Simulation summary

With r²SCAN, we obtain for rhombohedral Ca2 Ni3 Rh1 (R-3m) an electrons per atom (filled shells, Ni 3d) of 9.0, a band centre from the Fermi level (filled shells, Ni 3d) of -1.62 eV, an electrons per atom (filled shells, Rh 4d) of 8.7 and a band centre from the Fermi level (filled shells, Rh 4d) of -2.36 eV.
Calculations on BaTm2ZnO5 (Pnma) with r²SCAN yield an electrons per atom (filled shells, O 2p) of 5.1 and a band centre from the valence band top (filled shells, O 2p) of -2.19 eV.
With r²SCAN, we obtain for trigonal Nb1 O6 Sn1 Ta1 (P-31c) an electrons per atom (filled shells, Sn 5s) of 1.9, a band centre from the valence band top (filled shells, Sn 5s) of -4.44 eV, an electrons per atom (filled shells, Sn 5p) of 0.8, a band centre from the valence band top (filled shells, Sn 5p) of -5.09 eV, an electrons per atom (filled shells, Ta 5d) of 2.3 and a band centre from the valence band top (filled shells, Ta 5d) of -5.65 eV.
Calculations on triclinic C10H6F4I2N2S (P-1) with r2SCAN+rVV10 yield an electrons per atom (filled shells, C 2p) of 2.5, a band centre from the valence band top (filled shells, C 2p) of -6.12 eV, an electrons per atom (filled shells, H 1s) of 0.6, a band centre from the valence band top (filled shells, H 1s) of -6.86 eV, an electrons per atom (filled shells, N 2p) of 3.3 and a band centre from the valence band top (filled shells, N 2p) of -6.66 eV.
Calculations on cubic Al4 In3 Sr11 (Fm-3m) with r²SCAN yield an electrons per atom (filled shells, In 5s) of 1.7, a band centre from the Fermi level (filled shells, In 5s) of -5.08 eV, an electrons per atom (filled shells, In 5p) of 3.5, a band centre from the Fermi level (filled shells, In 5p) of -0.89 eV, an electrons per atom (filled shells, Al 3p) of 2.9 and a band centre from the Fermi level (filled shells, Al 3p) of -1.77 eV.
Calculations on hexagonal Er3 Ga1 Ni1 S7 (P6_3) with r²SCAN yield an electrons per atom (filled shells, S 3p) of 4.7 and a band centre from the valence band top (filled shells, S 3p) of -2.55 eV.
With r2SCAN+U, we obtain for monoclinic Ca2 Mn1 O6 Sb1 (P2_1/m) an electrons per atom (filled shells, O 2p) of 5.2 and a band centre from the valence band top (filled shells, O 2p) of -2.83 eV.
Calculations on Cs2PdCl2F4 (I4/mmm) with r²SCAN yield an electrons per atom (filled shells, Cs 5p) of 6.0, a band centre from the valence band top (filled shells, Cs 5p) of -5.49 eV, an electrons per atom (filled shells, Pd 4d) of 7.8, a band centre from the valence band top (filled shells, Pd 4d) of -3.30 eV, an electrons per atom (filled shells, Cl 3p) of 5.4 and a band centre from the valence band top (filled shells, Cl 3p) of -1.04 eV.
Calculations on tetragonal Ge2 Pd7 Sc1 (I4/mmm) with r²SCAN yield an electrons per atom (filled shells, Sc 3d) of 1.7, a band centre from the Fermi level (filled shells, Sc 3d) of -2.73 eV, an electrons per atom (filled shells, Pd 4d) of 9.3, a band centre from the Fermi level (filled shells, Pd 4d) of -3.28 eV, an electrons per atom (filled shells, Ge 4s) of 1.4 and a band centre from the Fermi level (filled shells, Ge 4s) of -9.48 eV.
With r²SCAN, we obtain for Pu2Au3Al4Si2 (Cmmm) an electrons per atom (filled shells, Al 3p) of 2.2, a band centre from the Fermi level (filled shells, Al 3p) of -3.74 eV, an electrons per atom (filled shells, Si 3p) of 2.7 and a band centre from the Fermi level (filled shells, Si 3p) of -3.38 eV.
Calculations on monoclinic Ba1 F7 Nb1 (P2_1/m) with r²SCAN yield an electrons per atom (filled shells, Ba 5p) of 6.0, a band centre from the valence band top (filled shells, Ba 5p) of -8.32 eV, an electrons per atom (filled shells, Nb 4d) of 2.1, a band centre from the valence band top (filled shells, Nb 4d) of -3.49 eV, an electrons per atom (filled shells, F 2p) of 5.6 and a band centre from the valence band top (filled shells, F 2p) of -1.69 eV.
Calculations on orthorhombic As3 Eu1 Ni5 (Cmcm) with r²SCAN yield an electrons per atom (filled shells, Eu 5d) of 1.9, an electrons per atom (filled shells, Eu 4f) of 6.8, a band centre from the Fermi level (filled shells, Eu 4f) of -0.44 eV, an electrons per atom (filled shells, Ni 3d) of 8.9, a band centre from the Fermi level (filled shells, Ni 3d) of -2.15 eV and an electrons per atom (filled shells, As 4s) of 1.6.
Calculations on Ba2LuBiO6 (R-3) with r²SCAN yield an electrons per atom (filled shells, Ba 5p) of 5.9, a band centre from the valence band top (filled shells, Ba 5p) of -10.61 eV, an electrons per atom (filled shells, Lu 5d) of 1.4, a band centre from the valence band top (filled shells, Lu 5d) of -2.35 eV, an electrons per atom (filled shells, Lu 4f) of 14 and a band centre from the valence band top (filled shells, Lu 4f) of -1.50 eV.
Calculations on monoclinic Au1 F6 Mn1 (C2/c) with r2SCAN+U yield an electrons per atom (filled shells, Mn 3d) of 4.6, a band centre from the valence band top (filled shells, Mn 3d) of -4.98 eV, an electrons per atom (filled shells, Au 5d) of 9.1, a band centre from the valence band top (filled shells, Au 5d) of -2.49 eV, an electrons per atom (filled shells, F 2p) of 5.6 and a band centre from the valence band top (filled shells, F 2p) of -4.09 eV.
With r²SCAN, we obtain for Ba2Ru2P2N (C2/m) an electrons per atom (filled shells, N 2p) of 4.1 and a band centre from the Fermi level (filled shells, N 2p) of -4.75 eV.
With r2SCAN+rVV10, we obtain for monoclinic Br3 In1 Tl1 (P2_1/c) an electrons per atom (filled shells, Tl 6s) of 2.0, a band centre from the valence band top (filled shells, Tl 6s) of -3.74 eV, an electrons per atom (filled shells, Tl 6p) of 0.8, an electrons per atom (filled shells, In 5s) of 1.1, a band centre from the valence band top (filled shells, In 5s) of -4.99 eV and an electrons per atom (filled shells, In 5p) of 1.6.